compound & symmetry & functional & onset of direct absorption at 10 per μm [eV] & direct absorption at 589 nm [per μm] & efficiency of an ideal solar cell 0.5 μm thick by direct absorption [%] \\
\hline
La3In2Ga3O12 & Ia-3d & r²SCAN shifted to the HSE06 gap & 6.03 & 0.00 & 0.0 \\
UCs$_{2}$Se$_{3}$ & C2/m, monoclinic & r²SCAN+rVV10 shifted to the HSE06 gap & 3.44 & 0.00 & 7.9 \\
UGdRa$_{2}$O$_{6}$ & Fm$\bar{3}$m, cubic & r²SCAN+U shifted to the HSE06 gap & 5.63 & 0.00 & 0.0 \\
Ba2YVO6 & Fm-3m & r²SCAN shifted to the HSE06 gap & 3.36 & 0.00 & 3.2 \\